DFT results

- GdRhGa [Cmcm]: PET-OMat-S (machine-learned potential) cell volume (12 atoms) 237.9 Å³, volume per atom 19.83 Å³
- LaAg2In2 [Fmmm]: DFT (PBEsol) cell volume 477.9 Å³, number of atoms in the cell 20
- In4PAsSb2 [P3m1]: DFT (PBE) cell volume 259.5 Å³, number of formula units Z 1
- TaWC2 [P-6m2]: BLYP cell volume 91.58 Å³, number of formula units Z 2, volume per atom 11.45 Å³
- HfZrC2 [P4/mmm]: SevenNet-l3i5 (machine-learned potential) cell volume 51.50 Å³, number of formula units Z 1
- rock-salt lanthanum monosulphide: BLYP cell volume 215.0 Å³, number of atoms in the cell 8, volume per atom 26.88 Å³
- α-sodium cobalt oxide: CHGNet 0.3.0 (machine-learned potential) cell volume (hexagonal axes) 117.6 Å³, number of formula units Z 3
- MgNi2In4 [R-3m]: r2SCAN meta-GGA cell volume (hexagonal axes) 435.1 Å³, number of atoms in the cell 21
- TlNbOF4 [Pmna]: r2SCAN+rVV10 cell volume 437.9 Å³, number of formula units Z 4, volume per atom 15.64 Å³
- Sr2Al2Ge2P [C2/m]: r2SCAN meta-GGA cell volume 339.9 Å³, number of formula units Z 2
- tin(II) selenide (SnSe) [I4/m]: r2SCAN meta-GGA cell volume (16 atoms) 546.7 Å³
- Nb4W2Ta3 [P-3m1]: r2SCAN meta-GGA cell volume (Z = 1) 157.0 Å³
- Zr2SnSe6 [P-31m]: r2SCAN+rVV10 cell volume 236.5 Å³, number of atoms in the cell 9
- TiGaSn [I4/mmm]: r2SCAN meta-GGA cell volume 3039 Å³, number of formula units Z 52
- Cu6SnWS8 [P-4m2]: HSE06 hybrid DFT cell volume (Z = 1) 308.5 Å³, volume per atom 19.28 Å³
- NdCuW2O8 [P-1]: r2SCAN meta-GGA cell volume (12 atoms) 163.0 Å³